Calculated properties

With r2SCAN, we obtain for the amorphous SiO2/largely crystalline HfO2 stack with an La–Mo oxide layer, 50% La and 50% Mo (remark: a learned potential made the glass) a gate threshold voltage shift of -0.446 V, an increase in stack thickness of 3.736 Å and an energy per cation with respect to the bulk crystalline oxide of -0.535 eV. With r2SCAN, we obtain for the amorphous SiO2/largely crystalline HfO2 stack with an Al–P oxide layer, 50% Al and 50% P (remark: a learned potential made the glass) a gate threshold voltage shift of -0.025 V, an increase in stack thickness of 2.970 Å and an energy per cation with respect to the bulk crystalline oxide of -0.285 eV.